When tetragonal TaRh6Ir (P4/mmm, tetragonal) is calculated with r2SCAN, the hull distance is 78 meV/atom, the E_coh is 6.23 eV/atom, the electronic density of states at the Fermi level N(EF) is 1.03 per eV per atom, the band value of the electronic specific heat coefficient is 19.44 mJ/(mol K²), the crystallographic density Dx is 14.5 g/cm^3 and the SOC-corrected formation energy is -0.277 eV/atom. We ran r2SCAN on ScTi2P (Cmcm) and found that its hull distance is 51 meV/atom, its E_coh is 5.08 eV/atom, its electronic density of states at the Fermi level N(EF) is 0.62 per eV per atom, its band value of the electronic specific heat coefficient is 5.88 mJ/(mol K²) and its crystallographic density Dx is 4.17 g/cm^3. When La2Rh2Cd (P4/mbm) is calculated with r2SCAN, the hull distance is 51 meV/atom, the E_coh is 4.63 eV/atom, the electronic density of states at the Fermi level N(EF) is 0.66 per eV per atom, the band value of the electronic specific heat coefficient is 7.80 mJ/(mol K²) and the crystallographic density Dx is 8.49 g/cm^3. When hexagonal ScMn6Ga2Ge4 (P-6m2, hexagonal) is calculated with r2SCAN, the hull distance is 43 meV/atom, the E_coh is 3.70 eV/atom, the electronic density of states at the Fermi level N(EF) is 0.55 per eV per atom, the band value of the electronic specific heat coefficient is 16.8 mJ/(mol K²) and the crystallographic density Dx is 6.90 g/cm^3. When orthorhombic Ba2SrMg2 (Cmmm, orthorhombic) is calculated with r2SCAN, the hull distance is 59 meV/atom, the E_coh is 1.87 eV/atom, the electronic density of states at the Fermi level N(EF) is 0.90 per eV per atom, the band value of the electronic specific heat coefficient is 10.65 mJ/(mol K²) and the crystallographic density Dx is 3.03 g/cm^3. We ran r2SCAN on monoclinic YRhZn11 (C2/m, monoclinic) and found that its hull distance is 32 meV/atom, its E_coh is 2.27 eV/atom, its electronic density of states at the Fermi level N(EF) is 0.32 per eV per atom, its band value of the electronic specific heat coefficient is 10.0 mJ/(mol K²) and its crystallographic density Dx is 7.68 g/cm^3. We ran r2SCAN on monoclinic ZrNb4 (C2/m, monoclinic) and found that its hull distance is 64 meV/atom, its E_coh is 6.22 eV/atom, its electronic density of states at the Fermi level N(EF) is 1.49 per eV per atom, its band value of the electronic specific heat coefficient is 17.55 mJ/(mol K²) and its crystallographic density Dx is 8.13 g/cm^3. When monoclinic FeNb2S6 (C2/m, monoclinic) is calculated with r2SCAN+rVV10, the hull distance is 75 meV/atom, the E_coh is 5.04 eV/atom, the electronic density of states at the Fermi level N(EF) is 0.17 per eV per atom, the band value of the electronic specific heat coefficient is 3.51 mJ/(mol K²) and the crystallographic density Dx is 4.17 g/cm^3. When Sc3MgO (Cmmm) is calculated with r2SCAN, the hull distance is 17 meV/atom, the E_coh is 4.63 eV/atom, the electronic density of states at the Fermi level N(EF) is 0.57 per eV per atom, the band value of the electronic specific heat coefficient is 6.65 mJ/(mol K²) and the crystallographic density Dx is 3.19 g/cm^3. We ran r2SCAN on tetragonal TaNb14Rh (P4/mmm, tetragonal) and found that its hull distance is 1 meV/atom, its E_coh is 6.56 eV/atom, its electronic density of states at the Fermi level N(EF) is 1.05 per eV per atom, its band value of the electronic specific heat coefficient is 39.5 mJ/(mol K²), its crystallographic density Dx is 9.30 g/cm^3 and its SOC-corrected formation energy is -0.093 eV/atom. When tetragonal Hf5Mn4Al (P4/mmm, tetragonal) is calculated with r2SCAN, the hull distance is 117 meV/atom, the E_coh is 4.93 eV/atom, the electronic density of states at the Fermi level N(EF) is 0.68 per eV per atom, the band value of the electronic specific heat coefficient is 15.9 mJ/(mol K²), the crystallographic density Dx is 11.2 g/cm^3 and the SOC-corrected formation energy is -0.113 eV/atom. When orthorhombic BeZrTe (Cmmm, orthorhombic) is calculated with r2SCAN+rVV10, the hull distance is 37 meV/atom, the E_coh is 4.86 eV/atom, the electronic density of states at the Fermi level N(EF) is 0.26 per eV per atom, the band value of the electronic specific heat coefficient is 1.83 mJ/(mol K²), the crystallographic density Dx is 5.65 g/cm^3 and the SOC-corrected formation energy is -0.729 eV/atom.